[r2SCAN+rVV10] non-crystalline silicon calcium oxide (Ca/(Si+Ca) = 0.32) (remark: a learned potential made the glass): dens. = 2.62 g/cc